Simulation summary

| compound | space group | system | theory | LDA energy relative to the mixture of competing phases [meV/atom] |
|---|---|---|---|---|
| AgHgAsTe₃ | No. 9 | compare: mixture | LDA against the same mixture | 34 |